{"compound": "Cl8 Cu2 Mo1 Tl1", "space_group": "P-1", "method": "r2SCAN+U+rVV10", "Cu–Cl nearest-neighbor distance [angstrom]": 2.23, "Mo–Cl nearest-neighbor distance [angstrom]": 2.35, "Tl–Cl nearest-neighbor distance [angstrom]": 3.17}
{"compound": "La2CuGa", "space_group": "P4/mmm", "method": "r2SCAN", "formation energy [eV atom⁻¹]": -0.36}
{"compound": "Cu3 Ga4 La2 Ni1", "space_group": "P-4m2", "method": "r2SCAN", "stiffness coefficient c11 [GPa]": 156, "stiffness coefficient c13 [GPa]": 82.1, "stiffness coefficient c33 [GPa]": 111, "stiffness coefficient c66 [GPa]": 23.5}
{"compound": "Bi1 Cs1 Ga1 H1", "space_group": "P3m1", "method": "r2SCAN+rVV10", "electron mass m* in the basal (ab) plane [mₑ]": 0.015, "electron effective mass along the c axis [mₑ]": 0.54}
{"compound": "two-layer pseudowollastonite (CaSiO3)", "system": "Cl incorporated on the O sublattice, 8f site at (0.23, 0.4, 0.39)", "method": "HSE06", "(-/+) CTL above the VBM [eV]": 4.69, "(-/+) CTL below the CBM [eV]": 1.85}
{"compound": "As2 Be1 Ge1", "space_group": "I-42d", "system": "(001) surface plane, terminated by a half layer of As over BeGe, from the bulk band edges", "method": "r2SCAN", "surface electron affinity (EA) [eV]": 4.39}
{"compound": "Cu1 O9 Se3 Sr2", "space_group": "P-1", "method": "r2SCAN and HSE06", "frequency of the strongest IR mode [cm^-1]": 653, "IR intensity of the most intense mode [km/mol]": 1026, "sum of IR intensities [km/mol]": 6992, "highest polar LO phonon frequency [cm^-1]": 841}
{"compound": "Ca1 S4 Y2", "space_group": "Pnma", "system": "mobile electrons", "method": "r2SCAN + SOC", "900 K Seebeck coefficient when doped to 1e+18 carriers per cubic centimeter [uV/K]": -569, "900 K Seebeck coefficient when doped to 1e+19 carriers per cubic centimeter [uV/K]": -371, "900 K Seebeck coefficient when doped to 1e+20 carriers per cubic centimeter [uV/K]": -183}
{"compound": "Ca1 Er2 S3", "space_group": "P-3m1", "method": "PET-OMat-S (machine-learned potential)", "arithmetic mean of the Voigt and Reuss shear moduli [GPa]": 42.38, "Hill-averaged Young's modulus [GPa]": 108.1, "elastic tensor component C11 [GPa]": 131.5, "elastic tensor component C12 [GPa]": 48.71, "elastic tensor component C13 [GPa]": 59.69, "elastic tensor component C33 [GPa]": 123.9}
{"compound": "Ag2 Se1", "space_group": "Fm-3m", "method": "r2SCAN", "mean Bader basin volume V_Bader of Ag [Å^3]": 20.9, "mean Bader basin volume V_Bader of Se [Å^3]": 23.5}
{"compound": "CuGaO2", "space_group": "Pna21", "system": "-0.8% uniaxial strain along [001]", "method": "mBEEF", "optical absorption threshold at 10 per micron [eV]": 2.341, "R(589 nm) [%]": 15.79, "refractive index n (λ = 589 nm)": 2.230, "optical extinction coefficient at a wavelength of 589 nm": 0.400, "refractive index n (λ = 193 nm)": 1.876, "optical extinction coefficient at a wavelength of 193 nm": 0.696}
{"compound": "Ca2RhNbO6", "space_group": "P21/c", "method": "r2SCAN", "Nb–O nearest-neighbor distance [angstrom]": 1.98, "Rh–O nearest-neighbor distance [angstrom]": 2.03, "Ca–O nearest-neighbor distance [angstrom]": 2.33}
{"compound": "Br1 I2 In2", "space_group": "P1", "method": "r2SCAN+rVV10", "E_above_hull [meV per atom]": 73, "cohesive energy per atom [eV atom⁻¹]": 2.53, "mass density [g cm⁻³]": 4.66, "spin-orbit-corrected formation energy per atom [eV atom⁻¹]": -0.581}
{"compound": "LaAuSi", "space_group": "P63/mmc", "method": "PBEsol", "elastic tensor component C33 [GPa]": 102.8, "elastic tensor component C44 [GPa]": 42.85, "ν_VRH": 0.307}
{"compound": "Mg4 Pd5 Sc1", "space_group": "P4/mmm", "method": "r2SCAN", "reflectance at 450 nm [%]": 50, "reflectance at 550 nm [%]": 61, "reflectance at 633 nm [%]": 66, "reflectance at 650 nm [%]": 66}
{"compound": "S2 Te1 Zn3", "space_group": "I212121", "system": "biaxial ε_∥ = +1%, (001) plane", "method": "PBEsol", "volume per atom [Å3/atom]": 19.9}
{"compound": "Ag2 In1 Mn1 S4", "space_group": "I-4", "method": "r2SCAN", "vibrational free energy at 50 K [meV per atom]": 31, "vibrational free energy at 100 K [meV per atom]": 25, "vibrational free energy at 200 K [meV per atom]": 2, "vibrational free energy at 298 K [meV per atom]": -31, "vibrational free energy at 600 K [meV per atom]": -175, "vibrational free energy at 1000 K [meV per atom]": -426}
{"compound": "Ca2 I1 N1", "space_group": "P63/mmc", "system": "at a temperature of 600 K", "method": "r2SCAN", "single-grain lattice thermal conductivity κ_l (a axis, 100 nm grain) [W m⁻¹ K⁻¹]": 2.0, "lattice contribution to the thermal conductivity along b within one grain of size 100 nm [W m⁻¹ K⁻¹]": 2.0, "lattice thermal conductivity κ_L of an individual 100 nm crystallite along the c axis [W m⁻¹ K⁻¹]": 0.96}
{"compound": "Ir1 Pd1 Pt2", "space_group": "P4/mmm", "method": "r2SCAN", "partial DOS of Ir 5d states at E_F per eV and Ir atom": 1.98, "partial DOS of Pd 4d states at E_F per eV and Pd atom": 1.08, "partial DOS of Pt 5d states at E_F per eV and Pt atom": 1.25}
{"compound": "O12 Sr4 Ta3 V1", "space_group": "Im-3m", "method": "r2SCAN+U", "remark": "metallic, and in good metals electrons carry most of the heat", "B/G": 1.79, "longitudinal sound velocity [km/s]": 6.44, "S-wave velocity V_S [km/s]": 3.64, "mean acoustic wave velocity [km/s]": 4.05, "Debye temperature [K]": 514, "amorphous limit of the lattice thermal conductivity [W m⁻¹ K⁻¹]": 1.4}
{"compound": "B2 Rh3 Yb1", "space_group": "P6/mmm", "method": "r2SCAN", "spectral extent of optical hyperbolicity [eV]": 0.00, "interband ε_2 averaged over 800–2500 nm": 29}
{"compound": "B2 Fe4 Hf1", "space_group": "P42/mnm", "method": "r2SCAN", "electric field gradient V_zz at B [×10²¹ V/m²]": -0.33, "η of the EFG at B": 0.97, "unsigned quadrupole coupling constant (QCC) of B [MHz]": 0.324, "max. NQR freq. (B) [MHz]": 0.186}
{"compound": "Br6 Na1 Rb1 Th1", "space_group": "P-31c", "method": "r2SCAN+rVV10", "electric field gradient V_zz at Rb [×10²¹ V/m²]": 0.25, "η of the EFG at Rb": 0.00, "unsigned quadrupole coupling constant (QCC) of Rb [MHz]": 0.805, "max. NQR freq. (Rb) [MHz]": 0.402, "electric field gradient V_zz at Na [×10²¹ V/m²]": 0.009, "η of the EFG at Na": 0.00}
{"compound": "H1 Li1 O7 P2 V1", "space_group": "P-1", "method": "HSE06", "computed band gap [eV]": 3.99}